[DFT-r2SCAN] HfIr3Zn2 [Cmmm]: average atomic basin volume of hafnium from Bader analysis = 11.2 Å^3, average atomic basin volume of iridium from Bader analysis = 19.0 Å^3, average atomic basin volume of zinc from Bader analysis = 10.1 Å^3
[r²SCAN+rVV10] RbAg2TeBr8 [P-1]: hole mass mh at 4° off the b-axis = 1.6 mₑ, hole effective mass at 23° from the normal to the bc plane = 7.9 mₑ, hole mass mh at 18 degrees from [1−11] = 21 mₑ
[DFT-HSE06] Rb4KZn3F12 [Im-3m, No. 229]: theoretical bandgap = 0.00 eV
[r²SCAN+rVV10] K2Li2PaSe4 [C2/m, No. 12]: occupied Se 4p band centre relative to the VBM = -2.89 eV
[SevenNet-l3i5 (machine-learned potential)] Rb2AgHoF6 [I4/m] (remark: without LO-TO splitting): ω_max(Γ) = 474 cm^-1
[r²SCAN+rVV10] LiSbAt4 [C2/m, No. 12]: energy above the ground-state hull = 7 meV atom⁻¹, volumetric mass density = 6.92 g/cm3, formation energy E_f calculated with spin–orbit coupling (SOC) = -0.438 eV/atom
[HSE06 + spin-orbit coupling] Ag2ZnSnTe3S [Cm, No. 8], hole transport: absolute Seebeck coefficient S(T = 900 K) at doping level N = 1e+18 cm⁻³ = -48 μV K⁻¹, absolute Seebeck coefficient S(T = 900 K) at doping level N = 1e+19 cm⁻³ = 326 μV K⁻¹, absolute Seebeck coefficient S(T = 900 K) at doping level N = 1e+20 cm⁻³ = 265 μV K⁻¹, absolute Seebeck coefficient S(T = 900 K) at doping level N = 1e+21 cm⁻³ = 111 μV K⁻¹
[r²SCAN+U] CuFeV4O12 [C2, No. 5]: constant-volume specific heat (Cv, 298 K) = 0.643 J/g·K
[DFT-r2SCAN] Ba2Pd6AuB [R-3m, No. 166]: compression modulus = 92 GPa
[r²SCAN+U] Rb2NpCl8 [C2/m, No. 12]: magnetic moment at the Np site = 2.87 μ_B
[r²SCAN+U] MnPdRuO6 [C2/c]: magnetic moment at the Mn site = 3.33 μ_B, magnetic moment at the Ru site = -1.37 μ_B
[DFT-r2SCAN] C14 Nb2Ni3Si: magnetic polarization J = 0.46 T, electron spin polarisation at εF = 16 %
[DFT-r2SCAN] Cu2HgSiSe2S2 [Fmm2, No. 42], self-trapped hole (STH) (remark: no self-trapped carrier was found): EST = 0.00 eV
[DFT-r2SCAN] Ti5MoBi2 [I4/mmm, No. 139]: reflectivity for light of wavelength 450 nm = 53 %, reflectivity for light of wavelength 550 nm = 55 %, reflectivity for light of wavelength 633 nm = 54 %, reflectivity for light of wavelength 650 nm = 54 %
[r²SCAN with HSE06 band edges] double perovskite Sr2InTaO6, point defect Vac_O, site 4e at 0.33 0.23 0.04 (remark: further charges may be stable): FWHM at 300 K of the luminescence from hole capture by a centre of charge +1 = 0.65 eV
[DFT-r2SCAN] KMo3S3 [P6_3/m, No. 176]: PDOS(EF) of molybdenum 4d orbitals per eV per atom of Mo = 0.013, PDOS(EF) of sulfur 3p orbitals per eV per atom of S = 0.002